compound & symmetry & case & theory & result \\
\hline
Ta₃Ti₃WIr₅ & Cmmm & 2 + 2 superlattice & r²SCAN & mean distance from Ta to its 14 nearest neighbours 2.971 Å \\
La₆MoO₁₂ & R-3 & - & r²SCAN & gap slope with pressure -12.0 meV/GPa; calculated gap slope with log volume 1.57 eV; calculated least direct gap slope with log volume 1.13 eV; hydrostatic bulk modulus 131 GPa \\
ZnVO₃ & C2/c & start: r²SCAN+U & G₀W₀@r2SCAN+U & splitting of the conduction edge between the spins by G0W0 from r2SCAN+U 0.57 eV; splitting of the valence edge between the spins by G0W0 from r2SCAN+U 2.40 eV \\
NH4La(C2O4)2 & P21/c & - & HSE & calculated band gap 4.87 eV \\